the study of adsorption in HSE06 (starting from r2SCAN+rVV10's structures) gives the (001) surface plane of CsI<sub>2</sub> (I4/mmm) an adsorption energy of CO by HSE06 of -0.09 eV.